DFT results

r2SCAN predicts that CaRhIn2 in Cmcm has a unscreened plasma energy of free electrons of 4.74 eV, a least unscreened plasma energy over polarisations of 3.40 eV, a lowest plasmon of 12.08 eV, a plasmonic quality −ε1/ε2 at 633 nm of 0.36, a sunlight absorbed by an opaque piece of 39 % and a daylight through a 10 nm film of 36 %.

r2SCAN predicts that Mg3Zn7Al2 in R-3m has a unscreened plasma energy of free electrons of 6.02 eV, a least unscreened plasma energy over polarisations of 5.75 eV, a lowest plasmon of 12.78 eV, a plasmonic quality −ε1/ε2 at 633 nm of 0.93, a sunlight absorbed by an opaque piece of 20 % and a daylight through a 10 nm film of 11 %.

r2SCAN gives Rh4Sn6Zr in I-42m a unscreened plasma energy of free electrons of 2.73 eV, a least unscreened plasma energy over polarisations of 2.43 eV, a lowest plasmon of 14.56 eV, a sunlight absorbed by an opaque piece of 50 %, a daylight through a 10 nm film of 22 % and a width of hyperbolic range of 0.00 eV.

r2SCAN predicts that Al2Ga2ScSr in P-3m1 has a unscreened plasma energy of free electrons of 3.92 eV, a least unscreened plasma energy over polarisations of 3.85 eV, a lowest plasmon of 13.30 eV, a sunlight absorbed by an opaque piece of 44 %, a daylight through a 10 nm film of 27 % and a width of hyperbolic range of 0.00 eV.

r2SCAN gives NNi2Ti6 in C2/m a unscreened plasma energy of free electrons of 2.66 eV, a least unscreened plasma energy over polarisations of 2.22 eV, a lowest plasmon of 15.34 eV, a plasmonic quality −ε1/ε2 at 633 nm of 0.14, a sunlight absorbed by an opaque piece of 42 % and a daylight through a 10 nm film of 25 %.

r2SCAN gives Al12Ba2Pt7 in P-6 a unscreened plasma energy of free electrons of 3.42 eV, a least unscreened plasma energy over polarisations of 1.99 eV, a lowest plasmon of 16.55 eV, a plasmonic quality −ε1/ε2 at 633 nm of 0.14, a sunlight absorbed by an opaque piece of 41 % and a daylight through a 10 nm film of 29 %.

r2SCAN predicts that Fe2Ir3Zn in P4/mmm has a unscreened plasma energy of free electrons of 5.16 eV, a least unscreened plasma energy over polarisations of 4.32 eV, a lowest plasmon of 20.88 eV, a sunlight absorbed by an opaque piece of 43 %, a daylight through a 10 nm film of 14 % and a width of hyperbolic range of 0.00 eV.

r2SCAN predicts that TaNb3In in C2/m has a unscreened plasma energy of free electrons of 3.31 eV, a least unscreened plasma energy over polarisations of 3.10 eV, a lowest plasmon of 19.53 eV, a plasmonic quality −ε1/ε2 at 633 nm of 0.05, a sunlight absorbed by an opaque piece of 39 % and a daylight through a 10 nm film of 18 %.

r2SCAN gives Au3Mg2Y in P-3m1 a unscreened plasma energy of free electrons of 4.97 eV, a least unscreened plasma energy over polarisations of 4.05 eV, a lowest plasmon of 11.14 eV, a plasmonic quality −ε1/ε2 at 633 nm of 1.5, a sunlight absorbed by an opaque piece of 25 % and a daylight through a 10 nm film of 39 %.

r2SCAN predicts that Ge2Rh3Sr in Imma has a unscreened plasma energy of free electrons of 4.07 eV, a least unscreened plasma energy over polarisations of 2.13 eV, a lowest plasmon of 16.10 eV, a plasmonic quality −ε1/ε2 at 633 nm of 0.06, a sunlight absorbed by an opaque piece of 44 % and a daylight through a 10 nm film of 28 %.

r2SCAN+rVV10 predicts that IrRhTe4 in P2/m has a unscreened plasma energy of free electrons of 4.84 eV, a least unscreened plasma energy over polarisations of 3.87 eV, a lowest plasmon of 19.35 eV, a sunlight absorbed by an opaque piece of 44 %, a daylight through a 10 nm film of 25 % and a width of hyperbolic range of 0.00 eV.

r2SCAN predicts that Rh2SrZr in P4/mmm has a unscreened plasma energy of free electrons of 4.13 eV, a lowest plasmon of 10.88 eV, a plasmonic quality −ε1/ε2 at 633 nm of 0.11, a sunlight absorbed by an opaque piece of 43 %, a daylight through a 10 nm film of 34 % and a width of hyperbolic range of 0.00 eV.